Computed values

formula & symmetry & method & remark & result \\
\hline
ZrInAl2 & I4/mmm & r2SCAN & - & unit cell volume (8 atoms) 154.2 Å³ \\
HgCu$_{2}$SiSeTe$_{3}$ & Cm & PBEsol & - & unit cell volume (16 atoms) 415.9 Å³ \\
GaAl$_{5}$Mn$_{2}$ & Pbam & PET-OMat-S (machine-learned potential) & not the ground state & unit cell volume (16 atoms) 232.3 Å³ \\
diiron phosphide & Fm$\bar{3}$m & PBEsol & - & unit cell volume 137.0 Å³; number of atoms in the cell 12 \\
MoTi$_{4}$C$_{5}$ & R$\bar{3}$m & r2SCAN & - & unit cell volume (hexagonal axes, Z = 3) 304.5 Å³ \\
Ni$_{2}$CaSi$_{2}$N & I4/mmm & HSE06 & - & unit cell volume (Z = 2) 162.3 Å³ \\
MgCu$_{2}$SiTeSe$_{3}$ & Pmn2$_{1}$ & HSE06 & - & unit cell volume (Z = 2) 377.9 Å³ \\
GeSb2Te4 & I-4m2 & PBEsol & - & unit cell volume (14 atoms) 426.8 Å³ \\
Al$_{4}$Ni$_{2}$PtIr & I4mm & r2SCAN & - & unit cell volume 207.8 Å³; number of atoms in the cell 16; volume per atom 12.98 Å³ \\
WMoNaCs$_{3}$O$_{8}$ & P3m1 & AM05 & - & unit cell volume (14 atoms) 284.3 Å³ \\
Pd$_{12}$FeY$_{3}$ & P4/mmm & r2SCAN & - & unit cell volume (Z = 1) 263.8 Å³; volume per atom 16.49 Å³ \\
NaTlF$_{2}$ & R$\bar{3}$m & PET-MAD-S 1.6 (machine-learned potential) & - & unit cell volume (hexagonal axes) 196.5 Å³; number of formula units Z 3; volume per atom 16.38 Å³ \\
V$_{5}$NbO$_{15}$ & Cm & r2SCAN & - & unit cell volume 549.4 Å³; number of atoms in the cell 42 \\
phosphorus(V) chloride & P2$_{1}$/c & rVV10 & - & unit cell volume (48 atoms) 1295 Å³; volume per atom 26.98 Å³ \\
AlGa$_{2}$P$_{3}$ & P3m1 & r2SCAN & - & unit cell volume (Z = 2) 244.4 Å³ \\
Al$_{3}$Ag$_{2}$ & P$\bar{3}$m1 & r2SCAN & - & unit cell volume 88.27 Å³; number of formula units Z 1 \\
AlRhPdZn & Imm2 & HSE06 & - & unit cell volume (Z = 2) 108.8 Å³; volume per atom 13.60 Å³ \\
TiCaLa$_{2}$O$_{6}$ & R$\bar{3}$ & r2SCAN & - & unit cell volume (hexagonal axes) 409.6 Å³; number of atoms in the cell 30 \\
L10 PtPd & - & LDA & - & unit cell volume (2 atoms) 28.97 Å³ \\
cobalt monogermanide & P6$_{3}$/mmc & PBEsol & - & unit cell volume 63.79 Å³; number of formula units Z 2; volume per atom 15.95 Å³ \\
rock-salt CsF & Fm-3m & PBE & - & unit cell volume (Z = 4) 234.3 Å³ \\
AlCd$_{2}$NaO$_{4}$ & I$\bar{4}$2m & r2SCAN & - & unit cell volume 225.0 Å³; number of atoms in the cell 16; volume per atom 14.06 Å³ \\
In$_{5}$TiSc$_{4}$ & P4/mmm & PBEsol & - & unit cell volume 208.6 Å³; number of formula units Z 1; volume per atom 20.86 Å³ \\
Sn$_{4}$Pt$_{3}$RhBa$_{2}$ & P$\bar{4}$m2 & r2SCAN & - & unit cell volume 240.2 Å³; number of formula units Z 1; volume per atom 24.02 Å³ \\
Zr3Tl2N2 & P-3m1 & r2SCAN & - & unit cell volume 121.9 Å³; number of atoms in the cell 7 \\
C40 TaSi2 & P6222 & PBEsol & - & unit cell volume (9 atoms) 128.6 Å³ \\
Ir$_2$MoWO$_{10}$ & Cm & PBEsol & - & unit cell volume 363.6 Å³; number of formula units Z 2 \\
lutetium nickel borocarbide & I4/mmm & MACE-MPA-0 (machine-learned potential) & - & unit cell volume (Z = 2) 126.2 Å³; volume per atom 10.52 Å³ \\
PdHf & Pnma & r2SCAN & - & unit cell volume 148.0 Å³; number of formula units Z 4 \\
AlCd$_{2}$CuTe$_{4}$ & I$\bar{4}$2m & r2SCAN & - & unit cell volume 497.8 Å³; number of atoms in the cell 16; volume per atom 31.11 Å³ \\
Y4Pt4GaSn & P4/mbm & PBEsol & - & unit cell volume (20 atoms) 418.7 Å³; volume per atom 20.94 Å³ \\
Mg4BiSbN6 & Cm & AM05 & - & unit cell volume 345.9 Å³; number of formula units Z 2 \\